DFT results

rhombohedral La₃YO₆ in R3̄, No. 148; DFT-r2SCAN; centroid of the La-projected phonon DOS: 142 cm^-1; centroid of the Y-projected phonon DOS: 192 cm^-1; centroid of the O-projected phonon DOS: 344 cm^-1
tetragonal Hg₃BeTe₄ in I4̄2m, No. 121; r²SCAN+rVV10; centroid of the Hg-projected phonon DOS: 60 cm^-1; centroid of the Be-projected phonon DOS: 404 cm^-1; centroid of the Te-projected phonon DOS: 112 cm^-1